Computed values

r²SCAN run on ZnGaP2N5 (space group Cc) finished: total magnetic moment per formula unit = 0.00 μB
PBEsol+SOC run on cubic Co₄Ti₃Fe (space group Im-3m, cubic) (remark: another spin order may be lower) finished: magnetic moment = 5.78 μB/formula unit
optPBE-vdW run on orthorhombic MgNi₂O₃ (space group Immm, orthorhombic) (remark: not the ground state) finished: net magnetic moment = 3.84 μB/formula unit
HSE06+D3 run on hexagonal Fe₂BP₃O₁₂ (space group P6₃/m, hexagonal) (remark: in its own antiferromagnetic order) finished: total spin moment = 0.00 μB per formula unit
r2SCAN+U run on tetragonal strontium magnesium tungstate finished: magnetic moment = 0.00 μB per formula unit
r²SCAN run on orthorhombic GdPt₄In (space group C222₁, orthorhombic) (remark: the magnetic order is undecided) finished: total spin moment = 7.07 μB per formula unit
BLYP run on tetragonal Fe₅Mn₃ (space group I4/mmm, tetragonal) (remark: another spin order may be lower) finished: magnetic moment per formula unit = 14.29 μB
r²SCAN run on Sr2Mg3S5 (space group Cmc21) finished: magnetic moment per formula unit = 0.00 μB
mBEEF run on Fe3Pt (space group Immm) finished: net magnetic moment = 9.01 μB per formula unit
HSEsol run on AgTi3Se6 (space group P-31m) (remark: the magnetic order is undecided) finished: magnetic moment = 0.00 μB/formula unit
r²SCAN run on orthorhombic LaEuPt₂ (space group Amm2, orthorhombic) finished: magnetic moment per formula unit = 7.1 μB
r2SCAN+rVV10 run on In2GeSe2 (space group Pnma) finished: total magnetic moment = 0.00 μB per formula unit